{"formula": "GeSi₂O₆", "sg": "C2, no. 5", "xc": "PBE", "unit-cell volume [Å³]": 238.1, "number of atoms in the cell": 18}
{"formula": "Fe₆GaSn", "sg": "P4/mmm, no. 123", "xc": "PBEsol", "unit-cell volume [Å³]": 99.04, "number of atoms in the cell": 8}
{"formula": "LiCu2", "sg": "Fd-3m", "xc": "r2SCAN", "unit-cell volume (Z = 8) [Å³]": 319.7}
{"formula": "BaI₂", "sg": "P-62m, no. 189", "xc": "PET-OMAD-S+D3(BJ) (machine-learned potential)", "unit-cell volume [Å³]": 341.8, "number of atoms in the cell": 9, "volume per atom [Å³]": 37.98}
{"formula": "CdZnO₂", "sg": "P3m1, no. 156", "xc": "PBE", "unit-cell volume [Å³]": 58.65, "number of formula units Z": 1}
{"formula": "ScGaSiO₅", "sg": "P-1, no. 2", "xc": "r2SCAN", "unit-cell volume [Å³]": 899.2, "number of formula units Z": 10, "volume per atom [Å³]": 11.24}
{"formula": "K₂ZnSbCl", "sg": "P6₃/mmc, no. 194", "xc": "HSE06", "unit-cell volume (10 atoms) [Å³]": 319.4}
{"formula": "Na2Sb2STe2Se", "sg": "P1", "xc": "r2SCAN+SOC", "unit-cell volume (8 atoms) [Å³]": 247.4}
{"formula": "La₂ScHf", "sg": "Pmm2, no. 25", "xc": "PET-OMat-S (machine-learned potential)", "unit-cell volume (Z = 1) [Å³]": 116.2, "volume per atom [Å³]": 29.04}
{"formula": "Mo₃VS₂Se₆", "sg": "Pm, no. 6", "xc": "rev-vdW-DF2", "unit-cell volume (12 atoms) [Å³]": 235.1}
{"formula": "Li2TaNbO4", "sg": "P-6m2", "xc": "r2SCAN", "unit-cell volume (8 atoms) [Å³]": 75.92, "volume per atom [Å³]": 9.490}
{"formula": "In2Ga3Sb3As2", "sg": "R3m", "xc": "r2SCAN", "unit-cell volume (hexagonal axes) [Å³]": 863.9, "number of formula units Z": 3}